First-principles data

Task: estimate the r²SCAN result for Cu₉Ga₄ in which aluminum replaces 3 of 16 gallium atoms.
Answer: volume change on forming from the elements -8.84 %, heat of formation -0.139 eV/atom and energy above competing phases 0.0000065 eV/atom

Task: estimate the r²SCAN result for the Ag₉In₄ intermetallic.
Answer: volume change on forming from the elements -6.21 %, heat of formation -70.3 kJ/mol, energy above competing phases -18 kJ/mol, Young's modulus 99.8 GPa, bulk modulus 88 GPa and shear modulus 38 GPa